Within r²SCAN, Hf3RhSi3 [Cmcm] is found to have a unit cell volume (Z = 4) of 459.5 Å³ and a volume per atom of 16.41 Å³.